DFT results

HfTi2Ni3PdAs4 (Pm) (at 300 K) was studied in r2SCAN (remark: metallic, and in good metals electrons carry most of the heat; the lattice part leaves out scattering by electrons, so may be too high), where its lattice contribution to the thermal conductivity parallel to a equals 3.4 W/(m K), its lattice thermal conductivity along the b axis equals 5.2 W/(m K) and its κ_lat (c axis) equals 4.7 W/(m K).

Mn2PbAs (P-3m1) was studied in r2SCAN, where its calculated density equals 7.56 g/cm³, its cohesive energy Ec equals 3.20 eV per atom and its DOS at the Fermi level equals 0.455 per eV per atom.

Within r2SCAN, LaRhGa (Pnma) is found to have a ρλ product along the least favorable axis of 28.0 ×10⁻¹⁶ Ω m².

Within r2SCAN, GaAl3As4 (P-43m) is found to have a temperature coefficient of the valence band edge at room temperature (fixed lattice) of 0.19 meV/K, a zero-point renormalization of the valence band maximum at fixed lattice parameters of 36 meV and a VB edge energy shift ΔEv at room temperature excluding lattice expansion of 75 meV.

Ag3Au4Ga (I4/mmm) was studied in r2SCAN, where its Ag 4d partial density of states at the Fermi level per eV per Ag atom equals 0.037, its Au 5d partial density of states at the Fermi level per eV per Au atom equals 0.083, its Ga 4s partial density of states at the Fermi level per eV per Ga atom equals 0.13 and its Ga 4p partial density of states at the Fermi level per eV per Ga atom equals 0.38.

Within r2SCAN, CaNi2SiP (I4mm) is found to have an average Bader volume of Ca of 12.1 Å^3, an average Bader volume of Ni of 13.3 Å^3, an average Bader volume of Si of 15.1 Å^3 and an average Bader volume of P of 19.0 Å^3.

non-crystalline Si0.612C0.388:H (33 at.% H, 2.101 g/cm3) was studied in r2SCAN+rVV10 (remark: a learned potential made the glass), where its modulus of elasticity equals 100.314 GPa, its mean bond distance equals 1.958 Å, its energy of formation from the elements equals 0.099 eV per atom and its P equals -0.535 GPa.

Yb2Ni7 (R-3m) was studied in r2SCAN, where its atomic volume equals 14 Å³/atom.

Cd3Hg2S4Te (Imm2) (at 2 GPa) was studied in r2SCAN (remark: without LO-TO splitting), where its highest-frequency Γ mode without LO–TO splitting equals 282 cm^-1.

Electrons in wolframite-type GaTaO4 (P2/c) was studied in r2SCAN + spin-orbit coupling, where its Seebeck coefficient α for a doping density of 1e+18/cm³ at 600 K equals -691 uV/K, its Seebeck coefficient α for a doping density of 1e+19/cm³ at 600 K equals -494 uV/K, its Seebeck coefficient α for a doping density of 1e+20/cm³ at 600 K equals -302 uV/K and its Seebeck coefficient α for a doping density of 1e+21/cm³ at 600 K equals -141 uV/K.

ordered AlP0.5Sb0.5 (R3m) was studied in r2SCAN, where its lowest q = 0 optical phonon frequency ν_opt (minus sign if imaginary) equals 47.46 cm^-1.

Within r2SCAN+U, Na2CuP2O7 (C2/c) is found to have a K0 of 49 GPa.

Pb4Zn3Se7 (R3m) was studied in WC (remark: doubtful: it includes the strain energy of another functional's geometry), where its formation energy from the elements equals -0.5 eV per atom.

Within r2SCAN+U, Ra2CuPoO6 (I4/mmm) is found to have a Vzz(Po) of -27.1 ×10²¹ V/m² and an EFG asymmetry parameter η at the Po site of 0.01.

Within r2SCAN, BaCaRu2Si2 (P4mm) is found to have a ρλ product along the least favorable axis of 30.0 ×10⁻¹⁶ Ω m².

Within PBEsol + spin-orbit coupling, Hf3N (P6_322) is found to have an unscreened plasma frequency of 2.1 eV, an rms Fermi velocity of 0.31 ×10⁶ m/s, a N_↑(EF) + N_↓(EF) of 0.28 per eV per atom, an electron–phonon coupling constant λ of 0.19, a transport electron-phonon coupling constant of 0.23 and a phonon energy at which the cumulative transport electron-phonon coupling reaches half its total of 15 meV.